DFT results

orthorhombic Ir5RuCr6 in Immm, no. 71
functional: r2SCAN
electric field gradient asymmetry η at the ruthenium nucleus: 0.07

Pd2Pt in I4/mmm
functional: r2SCAN
electric field gradient asymmetry η at the palladium nucleus: 0.00

Ni2NbSn in P63/mmc
functional: r2SCAN
electric field gradient asymmetry η at the tin nucleus: 0.00